| formula | symmetry | theory | result |
|---|---|---|---|
| TlSb₂ (thallium antimonide) | P6/mmm, no. 191 | LDA | unit cell volume (Z = 1) 82.34 Å³; volume per atom 27.45 Å³ |
| ScBiO₃ (scandium bismuth oxide) | R32, no. 155 | MACE-MPA-0 (machine-learned potential) | unit cell volume (hexagonal axes, Z = 6) 433.4 Å³ |